Simulation summary

When K3NaCu2F9 (P-3m1, No. 164) is calculated with r2SCAN, the principal EFG component Vzz at the Na site is -0.51 ×10²¹ V/m², the ηQ(Na) is 0.49, the magnitude of e²qQ/h at the Na site is 1.29 MHz, the max. NQR freq. (Na) is 0.671 MHz, the principal EFG component Vzz at the Cu site is -13.6 ×10²¹ V/m² and the ηQ(Cu) is 0.03.